Simulation summary

Crystal & Symmetry & Method & Remark & Total spin moment [μB per formula unit] \\
\hline
MnN & I4/mmm & HSE03 & - & 0.00 \\
Cs$_2$CuInBr$_6$ & Fm-3m & DFT (r2SCAN) & - & 0.00 \\
NbMnRuGa & F-43m & TM & other calculations of this phase find no net moment & 0.94 \\
MgAl$_2$Ge$_3$ & P2/m & DFT (r2SCAN) & - & 0.00 \\
Cu$_6$NbVSe$_8$ & P-42m & DFT (r2SCAN) & - & 0.00 \\
KPt$_2$B$_2$ & I4/mmm & DFT (PBE) & - & 0.00 \\
Ba$_2$MnTeO$_6$ & Fm-3m & DFT (r2SCAN) & other calculations of this phase find no net moment & 5.0 \\
YIrAl & Pnma & revTPSS & - & 0.00 \\